Computed values

crystal & symmetry & functional & result \\
\hline
MnGa & I41/amd & r2SCAN & field gradient Vzz (Mn) -2.70 ×10²¹ V/m²; field gradient's asymmetry (Mn) 0.00; quadrupole coupling size (Mn) 21.5 MHz; highest NQR line (Mn) 6.46 MHz; field gradient Vzz (Ga) 6.83 ×10²¹ V/m²; field gradient's asymmetry (Ga) 0.00 \\
monoclinic Nb3MoSe8 & Pm & r²SCAN+rVV10 & field gradient Vzz (Mo) -7.24 ×10²¹ V/m²; field gradient's asymmetry (Mo) 0.28; quadrupole coupling size (Mo) 3.85 MHz; highest NQR line (Mo) 1.14 MHz \\
CrTi3Te8 & R-3m & r²SCAN+rVV10 & field gradient Vzz (Cr) -2.39 ×10²¹ V/m²; field gradient's asymmetry (Cr) 0.01; quadrupole coupling size (Cr) 8.67 MHz; highest NQR line (Cr) 4.33 MHz; field gradient Vzz (Ti) -2.80 ×10²¹ V/m²; field gradient's asymmetry (Ti) 0.05 \\
trigonal Rb3MgCd2F9 & P-3m1 & r2SCAN & field gradient Vzz (Mg) 0.106 ×10²¹ V/m²; field gradient's asymmetry (Mg) 0.00; quadrupole coupling size (Mg) 0.512 MHz; highest NQR line (Mg) 0.154 MHz; field gradient Vzz (Cd) -0.43 ×10²¹ V/m²; field gradient's asymmetry (Cd) 0.00 \\
Sc2MgCrC & P4/mmm & r2SCAN & field gradient Vzz (C) -2.26 ×10²¹ V/m²; field gradient's asymmetry (C) 0.00 \\
tetragonal Li4GeV2SiO10 & P-4m2 & r²SCAN+U & field gradient Vzz (Li) 0.29 ×10²¹ V/m²; field gradient's asymmetry (Li) 0.03; quadrupole coupling size (Li) 0.280 MHz; highest NQR line (Li) 0.140 MHz; field gradient Vzz (Ge) -0.42 ×10²¹ V/m²; field gradient's asymmetry (Ge) 0.01 \\
orthorhombic Ca2Co3Rh2B4 & Fmmm & r2SCAN & field gradient Vzz (B) 0.76 ×10²¹ V/m²; field gradient's asymmetry (B) 0.68; quadrupole coupling size (B) 0.750 MHz; highest NQR line (B) 0.403 MHz \\
monoclinic Ge(SO4)2·2H2O & P21/c & r²SCAN+rVV10 & field gradient Vzz (Ge) 2.68 ×10²¹ V/m²; field gradient's asymmetry (Ge) 0.81; quadrupole coupling size (Ge) 12.7 MHz; highest NQR line (Ge) 2.00 MHz; field gradient Vzz (S) -4.96 ×10²¹ V/m²; field gradient's asymmetry (S) 0.53 \\
monoclinic Ba2CdO2I2 & C2/m & r²SCAN+rVV10 & field gradient Vzz (Ba) 10.4 ×10²¹ V/m²; field gradient's asymmetry (Ba) 0.77; quadrupole coupling size (Ba) 59.2 MHz; highest NQR line (Ba) 32.4 MHz; field gradient Vzz (Cd) -33.1 ×10²¹ V/m²; field gradient's asymmetry (Cd) 0.08 \\
Na4LiCe3O8 & R-3m & r²SCAN+U & field gradient Vzz (Li) 0.06 ×10²¹ V/m²; field gradient's asymmetry (Li) 0.00; quadrupole coupling size (Li) 0.057 MHz; highest NQR line (Li) 0.028 MHz \\
Ta3Mo2Rh & Cmmm & r2SCAN & field gradient Vzz (Mo) -5.13 ×10²¹ V/m²; field gradient's asymmetry (Mo) 0.09; quadrupole coupling size (Mo) 2.73 MHz; highest NQR line (Mo) 0.817 MHz; field gradient Vzz (Rh) 8.61 ×10²¹ V/m²; field gradient's asymmetry (Rh) 0.10 \\
monoclinic Mg3PdZn & C2/m & r2SCAN & field gradient Vzz (Pd) -1.13 ×10²¹ V/m²; field gradient's asymmetry (Pd) 0.58; quadrupole coupling size (Pd) 18.0 MHz; highest NQR line (Pd) 5.11 MHz; field gradient Vzz (Zn) 1.25 ×10²¹ V/m²; field gradient's asymmetry (Zn) 0.78 \\
rhombohedral Bi2Se3 & R-3c & r²SCAN+rVV10 & field gradient Vzz (Bi) -0.26 ×10²¹ V/m²; field gradient's asymmetry (Bi) 0.00; quadrupole coupling size (Bi) 2.64 MHz; highest NQR line (Bi) 0.439 MHz; field gradient Vzz (Se) -15.1 ×10²¹ V/m²; field gradient's asymmetry (Se) 0.16 \\
triclinic C21H16NOP & P-1 & r²SCAN+rVV10 & field gradient Vzz (P) -12.6 ×10²¹ V/m²; field gradient's asymmetry (P) 0.03; field gradient Vzz (O) -13.2 ×10²¹ V/m²; field gradient's asymmetry (O) 0.61; quadrupole coupling size (O) 8.15 MHz; highest NQR line (O) 2.30 MHz \\
trigonal Li2CeF6 & P-31m & r2SCAN & field gradient Vzz (Li) -0.018 ×10²¹ V/m²; field gradient's asymmetry (Li) 0.00; quadrupole coupling size (Li) 0.018 MHz; highest NQR line (Li) 0.009 MHz; field gradient Vzz (Ce) -6.70 ×10²¹ V/m²; field gradient's asymmetry (Ce) 0.00 \\
tetragonal Ag2BeSnSe4 & I-4 & r²SCAN+rVV10 & field gradient Vzz (Se) 26.3 ×10²¹ V/m²; field gradient's asymmetry (Se) 0.29 \\